According to r2SCAN, Ti4Ru3Rh in Pmmm has a Bader volume averaged over Ti sites of 9.2 Å^3, a Bader volume averaged over Ru sites of 19.8 Å^3 and a Bader volume averaged over Rh sites of 19.7 Å^3.